First-principles data

Q: What does r2SCAN give for Ag5(BF4)2F4 in No. 2?
A: The unit-cell volume (19 atoms) is 249.3 Å³.

Task: estimate the r2SCAN+rVV10 result for CsAlWSi2N5 in No. 1.
Answer: unit-cell volume 854.4 Å³ and number of formula units Z 4

Task: estimate the LDA result for Pb3HgS4 in No. 123.
Answer: unit-cell volume 190.7 Å³ and number of formula units Z 1

Task: estimate the r2SCAN result for Zr3TiSi4 in No. 6.
Answer: unit-cell volume 135.9 Å³ and number of formula units Z 1

Q: What does r2SCAN+U+rVV10 give for Ni3SnO5 in P-1?
A: The unit-cell volume (72 atoms) is 727.2 Å³.

Task: estimate the PET-MAD-S 1.6 (machine-learned potential) result for TiTaSi4 in No. 12.
Answer: unit-cell volume (24 atoms) 344.3 Å³ and volume per atom 14.34 Å³

Q: What does r2SCAN give for CaMgZn2O4 in No. 31?
A: The unit-cell volume is 207.7 Å³ and the number of atoms in the cell is 16.

Q: What does rigid-ion Morse (force field) give for clinopyroxene MgGeO3?
A: The unit-cell volume is 464.3 Å³ and the number of atoms in the cell is 40.

Task: estimate the LDA result for Ba2Ge in No. 225.
Answer: unit-cell volume (Z = 4) 472.1 Å³

Q: What does PBEsol give for Y8C2Bi3Sb in Amm2?
A: The unit-cell volume is 716.3 Å³ and the number of formula units Z is 2.

Task: estimate the r2SCAN result for BaTi12Se16 in No. 2.
Answer: unit-cell volume (Z = 1) 613.6 Å³

Q: What does r2SCAN+U give for Bi2CrPaO6 in No. 1?
A: The unit-cell volume is 168.2 Å³ and the number of atoms in the cell is 10.

Task: estimate the mBEEF result for PbSi5C6 in No. 157.
Answer: unit-cell volume 135.4 Å³, number of formula units Z 1 and volume per atom 11.28 Å³

Q: What does HSE06 give for Tb(SeO3)F in P21/m?
A: The unit-cell volume is 204.4 Å³ and the number of formula units Z is 2.

Q: What does r2SCAN give for YZrRu2 in No. 225?
A: The unit-cell volume is 292.6 Å³ and the number of atoms in the cell is 16.

Q: What does PBEsol give for Cu3O in No. 162?
A: The unit-cell volume (8 atoms) is 84.48 Å³.

Task: estimate the r2SCAN result for Mg6TiO8 in Fm-3m.
Answer: unit-cell volume 598.2 Å³, number of atoms in the cell 60 and volume per atom 9.970 Å³

Task: estimate the r2SCAN result for Mg4Pt2GaGe in No. 123.
Answer: unit-cell volume 132.2 Å³ and number of atoms in the cell 8

Task: estimate the PBEsol result for NbVW in No. 129.
Answer: unit-cell volume (6 atoms) 92.02 Å³

Task: estimate the r2SCAN result for Nd6InSi2 in No. 71.
Answer: unit-cell volume 1062 Å³ and number of atoms in the cell 36

Task: estimate the PET-OMat-S (machine-learned potential) result for Mo2GaC MAX phase in No. 194.
Answer: unit-cell volume 107.6 Å³, number of atoms in the cell 8 and volume per atom 13.45 Å³

Q: What does r2SCAN give for AcAu3 in No. 225?
A: The unit-cell volume (Z = 4) is 385.1 Å³.

Task: estimate the r2SCAN result for Na3SeO4F in No. 215.
Answer: unit-cell volume 124.1 Å³, number of atoms in the cell 9 and volume per atom 13.79 Å³

Q: What does r2SCAN+U give for Cs2NaNiF6 in No. 12?
A: The unit-cell volume is 664.4 Å³ and the number of formula units Z is 4.